DFT results

CaGa$_4$O$_7$ (space group C2/c), +1% uniaxial strain along [010] by r2SCAN -> maximum distance from Ga to its first-shell neighbors 1.887 Å, mean transverse strain ε$_{trans}$ -0.338 %